DFT results

[r2SCAN+rVV10] TaSb₂(10-1) [C2/m] on Rb₂O(100) [Fm-3m]: shortest distance across = 3.56 Å, interface dipole = 3.30 eV
[r2SCAN+rVV10] P63/mmc Ru(0001) on Fddd RuGa2(001): shortest distance across = 2.64 Å, interface dipole = 0.54 eV